Computed values

1. RbScBr₄ [P2₁], temperature: 300: Boltzmann equation in PET-MAD, on a structure that the potential relaxed and DFT didn't mean width of the phonons, as a share of their frequency, at 300 K by the Boltzmann equation in a learned potential 10.58 %